DFT results

Calculations on C8H5FeNO2S in P21/m with r2SCAN+rVV10 yield an elastic stiffness constant C$_{44}$ of 5.7 GPa, an elastic stiffness constant C$_{55}$ of 6.2 GPa, an elastic stiffness constant C$_{66}$ of 3.7 GPa, an elastic stiffness constant C$_{15}$ of 2.3 GPa, an elastic stiffness constant C$_{25}$ of -1.4 GPa and an elastic stiffness constant C$_{35}$ of 1.3 GPa.

With r2SCAN+rVV10, we obtain for V$_{2}$Se$_{9}$ in C2/c, monoclinic an elastic stiffness constant C$_{44}$ of 2.1 GPa, an elastic stiffness constant C$_{55}$ of 18.8 GPa, an elastic stiffness constant C$_{66}$ of 7.5 GPa, an elastic stiffness constant C$_{15}$ of 9.5 GPa, an elastic stiffness constant C$_{25}$ of 3.5 GPa and an elastic stiffness constant C$_{35}$ of 10.4 GPa.

Calculations on KYP$_{4}$O$_{12}$ in C2/c, monoclinic with r2SCAN yield an elastic stiffness constant C$_{11}$ of 95.8 GPa, an elastic stiffness constant C$_{12}$ of 2.4 GPa, an elastic stiffness constant C$_{13}$ of 14.7 GPa, an elastic stiffness constant C$_{22}$ of 65.7 GPa, an elastic stiffness constant C$_{23}$ of 25.9 GPa and an elastic stiffness constant C$_{33}$ of 107 GPa.

Calculations on Ba$_{3}$ScTe$_{5}$ in P6$_{3}$/mcm, hexagonal with r2SCAN+rVV10 yield an elastic stiffness constant C$_{11}$ of 68.8 GPa, an elastic stiffness constant C$_{12}$ of 26.8 GPa, an elastic stiffness constant C$_{13}$ of 20.1 GPa, an elastic stiffness constant C$_{33}$ of 53.8 GPa and an elastic stiffness constant C$_{44}$ of 20.6 GPa.

Calculations on La6As2Te3S in C2/m with r2SCAN+rVV10 yield an elastic stiffness constant C$_{44}$ of 70.7 GPa, an elastic stiffness constant C$_{55}$ of 31.3 GPa, an elastic stiffness constant C$_{66}$ of 25.0 GPa, an elastic stiffness constant C$_{15}$ of 21.2 GPa, an elastic stiffness constant C$_{25}$ of -12.4 GPa and an elastic stiffness constant C$_{35}$ of -10.0 GPa.

With r2SCAN, we obtain for Ru2SiB2 in I4/mmm an elastic stiffness constant C$_{11}$ of 531 GPa, an elastic stiffness constant C$_{12}$ of 150 GPa, an elastic stiffness constant C$_{13}$ of 173 GPa, an elastic stiffness constant C$_{33}$ of 674 GPa, an elastic stiffness constant C$_{44}$ of 188 GPa and an elastic stiffness constant C$_{66}$ of 114 GPa.

Calculations on TlCdI3 in Pnma with r2SCAN+rVV10 yield an elastic stiffness constant C$_{11}$ of 25.9 GPa, an elastic stiffness constant C$_{12}$ of 18.3 GPa, an elastic stiffness constant C$_{13}$ of 18.0 GPa, an elastic stiffness constant C$_{22}$ of 37.1 GPa, an elastic stiffness constant C$_{23}$ of 17.9 GPa and an elastic stiffness constant C$_{33}$ of 36.5 GPa.

Calculations on TiCoIrSn in F-43m, cubic with r2SCAN yield an elastic stiffness constant C$_{11}$ of 247 GPa, an elastic stiffness constant C$_{12}$ of 170 GPa and an elastic stiffness constant C$_{44}$ of 109 GPa.

Calculations on Ag$_{2}$In$_{8}$Sn in P-1, triclinic with r2SCAN yield an elastic stiffness constant C$_{44}$ of 13.6 GPa, an elastic stiffness constant C$_{55}$ of 3.1 GPa, an elastic stiffness constant C$_{66}$ of 4.0 GPa, an elastic stiffness constant C$_{14}$ of -1.7 GPa, an elastic stiffness constant C$_{15}$ of 0.3 GPa and an elastic stiffness constant C$_{16}$ of -1.0 GPa.

Calculations on BiGeTe$_{3}$ in P2$_{1}$/m, monoclinic with r2SCAN+rVV10 yield an elastic stiffness constant C$_{44}$ of 3.8 GPa, an elastic stiffness constant C$_{55}$ of 11.0 GPa, an elastic stiffness constant C$_{66}$ of 12.2 GPa, an elastic stiffness constant C$_{15}$ of -4.0 GPa, an elastic stiffness constant C$_{25}$ of -3.0 GPa and an elastic stiffness constant C$_{35}$ of -3.0 GPa.

With r2SCAN+rVV10, we obtain for La$_{5}$AsSe$_{4}$ in I4/mmm, tetragonal an elastic stiffness constant C$_{11}$ of 125 GPa, an elastic stiffness constant C$_{12}$ of 78.9 GPa, an elastic stiffness constant C$_{13}$ of 21.3 GPa, an elastic stiffness constant C$_{33}$ of 184 GPa, an elastic stiffness constant C$_{44}$ of 21.1 GPa and an elastic stiffness constant C$_{66}$ of 82.6 GPa.

Calculations on Cr3RhAs4 in P2/m with r2SCAN yield an elastic stiffness constant C$_{46}$ of -6.3 GPa.

With r2SCAN, we obtain for ScNb2Rh9 in P4/mmm an elastic stiffness constant C$_{11}$ of 379 GPa, an elastic stiffness constant C$_{12}$ of 180 GPa, an elastic stiffness constant C$_{13}$ of 177 GPa, an elastic stiffness constant C$_{33}$ of 370 GPa, an elastic stiffness constant C$_{44}$ of 167 GPa and an elastic stiffness constant C$_{66}$ of 175 GPa.

Calculations on Mg2Co2In in Immm with r2SCAN yield an elastic stiffness constant C$_{11}$ of 165 GPa, an elastic stiffness constant C$_{12}$ of 78.5 GPa, an elastic stiffness constant C$_{13}$ of 21.1 GPa, an elastic stiffness constant C$_{22}$ of 173 GPa, an elastic stiffness constant C$_{23}$ of 38.4 GPa and an elastic stiffness constant C$_{33}$ of 115 GPa.

Calculations on γ-NaAlO$_{2}$ with r2SCAN yield an elastic stiffness constant C$_{11}$ of 109 GPa, an elastic stiffness constant C$_{12}$ of 51.5 GPa, an elastic stiffness constant C$_{13}$ of 83.5 GPa, an elastic stiffness constant C$_{33}$ of 169 GPa, an elastic stiffness constant C$_{44}$ of 68.1 GPa and an elastic stiffness constant C$_{66}$ of 41.6 GPa.

Calculations on Sc$_{3}$HfC$_{2}$S$_{2}$ in P3m1, trigonal with r2SCAN yield an elastic stiffness constant C$_{11}$ of 290 GPa, an elastic stiffness constant C$_{12}$ of 73.9 GPa, an elastic stiffness constant C$_{13}$ of 71.0 GPa, an elastic stiffness constant C$_{33}$ of 290 GPa, an elastic stiffness constant C$_{44}$ of 105 GPa and an elastic stiffness constant C$_{14}$ of -2.0 GPa.

With r2SCAN, we obtain for Tb$_{2}$FeC$_{4}$ in Ibam, orthorhombic an elastic stiffness constant C$_{44}$ of 53.5 GPa, an elastic stiffness constant C$_{55}$ of 73.0 GPa and an elastic stiffness constant C$_{66}$ of 44.7 GPa.

With r2SCAN, we obtain for La2NiAgZn in P21/m an elastic stiffness constant C$_{44}$ of 7.3 GPa, an elastic stiffness constant C$_{55}$ of 19.8 GPa, an elastic stiffness constant C$_{66}$ of 18.8 GPa, an elastic stiffness constant C$_{15}$ of 0.7 GPa, an elastic stiffness constant C$_{25}$ of 5.7 GPa and an elastic stiffness constant C$_{35}$ of 5.1 GPa.

With r2SCAN, we obtain for V$_{2}$Fe$_{3}$Pt$_{3}$ in Pmmm, orthorhombic an elastic stiffness constant C$_{11}$ of 274 GPa, an elastic stiffness constant C$_{12}$ of 148 GPa, an elastic stiffness constant C$_{13}$ of 134 GPa, an elastic stiffness constant C$_{22}$ of 277 GPa, an elastic stiffness constant C$_{23}$ of 158 GPa and an elastic stiffness constant C$_{33}$ of 277 GPa.

With r2SCAN+rVV10, we obtain for KSbSe$_{2}$ in P-1, triclinic an elastic stiffness constant C$_{44}$ of 8.8 GPa, an elastic stiffness constant C$_{55}$ of 7.7 GPa, an elastic stiffness constant C$_{66}$ of 8.3 GPa, an elastic stiffness constant C$_{14}$ of -0.4 GPa, an elastic stiffness constant C$_{15}$ of 0.4 GPa and an elastic stiffness constant C$_{16}$ of -0.2 GPa.

Calculations on Zr4IrCu3 in R-3m with r2SCAN yield an elastic stiffness constant C$_{11}$ of 205 GPa, an elastic stiffness constant C$_{12}$ of 117 GPa, an elastic stiffness constant C$_{13}$ of 105 GPa, an elastic stiffness constant C$_{33}$ of 200 GPa, an elastic stiffness constant C$_{44}$ of 31.5 GPa and an elastic stiffness constant C$_{14}$ of -10.2 GPa.

Calculations on BaMnSnF6 in P3 with r2SCAN+U and HSE06 yield an elastic stiffness constant C$_{15}$ of 4.1 GPa.

With r2SCAN+rVV10, we obtain for IO2 in P21/c an elastic stiffness constant C$_{11}$ of 49.1 GPa, an elastic stiffness constant C$_{12}$ of 13.1 GPa, an elastic stiffness constant C$_{13}$ of 20.4 GPa, an elastic stiffness constant C$_{22}$ of 58.8 GPa, an elastic stiffness constant C$_{23}$ of 21.4 GPa and an elastic stiffness constant C$_{33}$ of 68.9 GPa.

Calculations on DyMg$_{2}$Cu$_{9}$ in P6$_{3}$/mmc, hexagonal with r2SCAN yield an elastic stiffness constant C$_{11}$ of 179 GPa, an elastic stiffness constant C$_{12}$ of 82.9 GPa, an elastic stiffness constant C$_{13}$ of 76.9 GPa, an elastic stiffness constant C$_{33}$ of 192 GPa and an elastic stiffness constant C$_{44}$ of 42.7 GPa.

With r2SCAN, we obtain for BaZnSi$_{3}$O$_{8}$ in P-1, triclinic an elastic stiffness constant C$_{24}$ of -9.1 GPa, an elastic stiffness constant C$_{25}$ of 3.9 GPa, an elastic stiffness constant C$_{26}$ of -7.6 GPa, an elastic stiffness constant C$_{34}$ of -8.8 GPa, an elastic stiffness constant C$_{35}$ of -0.9 GPa and an elastic stiffness constant C$_{36}$ of -3.2 GPa.

Calculations on AgMgP2O7 in C2 with r2SCAN and HSE06 yield an elastic stiffness constant C$_{46}$ of 16.5 GPa.

Calculations on Ta$_{3}$W$_{2}$Ru in P4/mmm, tetragonal with r2SCAN yield an elastic stiffness constant C$_{11}$ of 421 GPa, an elastic stiffness constant C$_{12}$ of 206 GPa, an elastic stiffness constant C$_{13}$ of 172 GPa, an elastic stiffness constant C$_{33}$ of 442 GPa, an elastic stiffness constant C$_{44}$ of 86.0 GPa and an elastic stiffness constant C$_{66}$ of 95.0 GPa.

Calculations on CrMn$_{2}$GeC in I4/mcm, tetragonal with r2SCAN yield an elastic stiffness constant C$_{11}$ of 234 GPa, an elastic stiffness constant C$_{12}$ of 17.0 GPa, an elastic stiffness constant C$_{13}$ of 62.8 GPa, an elastic stiffness constant C$_{33}$ of 282 GPa, an elastic stiffness constant C$_{44}$ of 1.9 GPa and an elastic stiffness constant C$_{66}$ of 62.3 GPa.

With r2SCAN, we obtain for LaCrS$_{3}$ in Pnma, orthorhombic an elastic stiffness constant C$_{11}$ of 125 GPa, an elastic stiffness constant C$_{12}$ of 56.7 GPa, an elastic stiffness constant C$_{13}$ of 71.3 GPa, an elastic stiffness constant C$_{22}$ of 173 GPa, an elastic stiffness constant C$_{23}$ of 49.4 GPa and an elastic stiffness constant C$_{33}$ of 160 GPa.

With r2SCAN, we obtain for Sr$_{3}$Pd$_{2}$P$_{3}$ in Cmcm, orthorhombic an elastic stiffness constant C$_{44}$ of 43.4 GPa, an elastic stiffness constant C$_{55}$ of 44.6 GPa and an elastic stiffness constant C$_{66}$ of 31.1 GPa.

With r2SCAN, we obtain for Ag(BF$_{4}$)F in C2/c, monoclinic an elastic stiffness constant C$_{11}$ of 58.4 GPa, an elastic stiffness constant C$_{12}$ of 7.4 GPa, an elastic stiffness constant C$_{13}$ of 43.4 GPa, an elastic stiffness constant C$_{22}$ of 26.2 GPa, an elastic stiffness constant C$_{23}$ of 15.6 GPa and an elastic stiffness constant C$_{33}$ of 76.5 GPa.

Calculations on Ba$_{3}$Mg$_{2}$Sb$_{4}$ in C2/m, monoclinic with r2SCAN+rVV10 yield an elastic stiffness constant C$_{11}$ of 68.9 GPa, an elastic stiffness constant C$_{12}$ of 19.3 GPa, an elastic stiffness constant C$_{13}$ of 16.9 GPa, an elastic stiffness constant C$_{22}$ of 63.7 GPa, an elastic stiffness constant C$_{23}$ of 30.8 GPa and an elastic stiffness constant C$_{33}$ of 60.4 GPa.